crystal & symmetry & system & method & result \\
\hline
ScSbS3 & P21/m & holes & HSE06 with spin–orbit coupling & maximum PF/τ at 300 K 3.7 ×10¹⁰ W/(m K² s); maximum PF/τ at 600 K 9.5 ×10¹⁰ W/(m K² s); maximum PF/τ at 900 K 16 ×10¹⁰ W/(m K² s) \\
γ-CaSO$_{4}$ & No. 181 & T = 300 K & DFT-r2SCAN & phonon frequency at 90% of cumulative κ$_{lat}$ (grain size 100 nm) 193 1/cm \\